r²SCAN with the coupling to phonons run on Ga₃S₄ [Fd-3m] finished: r2SCAN electronic specific heat coefficient γ, including any spin-orbit correction = 6.12 mJ/(mol K²)